DFT results

- 1T-NbSe2 (space group P-3m1), at 2 GPa: BEEF-vdW lowest zone-center optical phonon frequency (negative if imaginary) 146.3 1/cm